Calculated properties

## La1 Mo1 O5 (P2₁/c, monoclinic)
r²SCAN results
remark: has imaginary modes; without LO-TO splitting
highest-frequency Γ mode without LO–TO splitting: 968 1/cm